Calculations on AgCuAl2S4 in I-42m with HSE yield a conventional cell volume of 318.3 Å³, a number of formula units Z of 2 and a volume per atom of 19.89 Å³.
With r²SCAN, we obtain for FeRhV2 in Pmma, no. 51 a unit-cell volume of 106.2 Å³ and a number of formula units Z of 2.
With HSE, we obtain for GeHf3SiZr in C2, no. 5 a volume of the conventional unit cell (12 atoms) of 229.8 Å³.
With WC, we obtain for ScZn2 in P-3m1, no. 164 a unit-cell volume (Z = 2) of 96.06 Å³.
With WC, we obtain for vacancy-ordered double perovskite Cl6Rb2Sn a unit cell volume (Z = 4) of 991.3 Å³.
Calculations on Ba2H8PdPt in C2/m, no. 12 with r²SCAN yield a unit cell volume (24 atoms) of 342.8 Å³.
With r²SCAN, we obtain for Ac2N2S2Zr in I4/mmm, no. 139 a volume of the conventional unit cell of 286.7 Å³ and a number of atoms in the cell of 14.
Calculations on RuRh2Pd5 in R-3m with GGA-PBE yield a volume of the conventional unit cell (hexagonal axes, Z = 3) of 354.5 Å³.
With GGA-PBE, we obtain for Sc2InN3 in Immm a unit-cell volume of 144.1 Å³ and a number of atoms in the cell of 12.
Calculations on BaF4Sr in Pmn2_1, no. 31 with r²SCAN yield a unit-cell volume (12 atoms) of 196.1 Å³.
With HSE, we obtain for HfN2Nb2V in Amm2, no. 38 a unit cell volume of 157.5 Å³ and a number of formula units Z of 2.
Calculations on AlIn2GaTe4 in I222 with DFT-LDA yield a conventional cell volume (16 atoms) of 430.6 Å³ and a volume per atom of 26.91 Å³.